Compound, Symmetry, Functional, Result
Ti2P2TeSe, Imm2, r²SCAN, volume of the unit cell 213.6 Å³; number of formula units Z 2; volume per atom 17.80 Å³
SiW2AlC2, P63/mmc, SevenNet-l3i5 (machine-learned potential), volume of the unit cell (12 atoms) 142.1 Å³
CeTiSb, P4/nmm, r2SCAN+rVV10, volume of the unit cell (Z = 2) 150.9 Å³
PdNiB2, Pmn21, PET-OMat-S (machine-learned potential), volume of the unit cell 74.70 Å³; number of atoms in the cell 8
AuPO2, R-3m, PW91, volume of the unit cell (hexagonal axes) 163.2 Å³; number of atoms in the cell 12
zinc-blende ZnSe, -, MACE-MPA-0+D3(BJ) (machine-learned potential), volume of the unit cell (Z = 4) 182.6 Å³
Zr2TiN2, C2/m, r²SCAN, volume of the unit cell 270.0 Å³; number of formula units Z 4
Ta2O5, Cmmm, PBE, volume of the unit cell (14 atoms) 197.4 Å³
Sc2Al, P63/mmc, PET-OMAD-S (machine-learned potential), volume of the unit cell 123.9 Å³; number of atoms in the cell 6
CuCd(SeO3)2, P21/c, PBE, volume of the unit cell (Z = 4) 646.0 Å³; volume per atom 16.15 Å³
MgLa2SiO6, R-3, HSE06, "volume of the unit cell (hexagonal axes, 30 atoms) 329.4 Å³"
InB5P4As2, P3m1, MS0, volume of the unit cell (Z = 1) 174.5 Å³; volume per atom 14.54 Å³
NdAg5As2, P4/nmm, r²SCAN, volume of the unit cell 312.6 Å³; number of atoms in the cell 16; volume per atom 19.54 Å³
LaTe3, Cmcm, rev-vdW-DF2, volume of the unit cell (Z = 4) 514.1 Å³
In4As3N, P-43m, SevenNet-l3i5 (machine-learned potential), volume of the unit cell 200.5 Å³; number of atoms in the cell 8
Sc4O, Pm-3m, MACE-MPA-0 (machine-learned potential), volume of the unit cell 95.20 Å³; number of formula units Z 1
Cd2ZnTe2Se, Cm, r²SCAN, volume of the unit cell (12 atoms) 367.9 Å³
Na2AsPS4, P1, LDA, volume of the unit cell 168.4 Å³; number of formula units Z 1
AgCu2AuSn2, I4mm, PBEsol, volume of the unit cell (Z = 2) 213.5 Å³; volume per atom 17.79 Å³
AgP2, P21/c, HSEsol, volume of the unit cell 220.3 Å³; number of atoms in the cell 12; volume per atom 18.36 Å³
Ta3NbW2Pt2, Pmm2, PBEsol, volume of the unit cell 131.9 Å³; number of formula units Z 1; volume per atom 16.49 Å³
LiCuF4, P21/c, r²SCAN, volume of the unit cell (Z = 2) 122.9 Å³; volume per atom 10.24 Å³
V5Ge, Cmmm, PBEsol, volume of the unit cell (Z = 2) 156.5 Å³
Y3TiO, Pm-3m, r²SCAN, volume of the unit cell (5 atoms) 112.4 Å³; volume per atom 22.48 Å³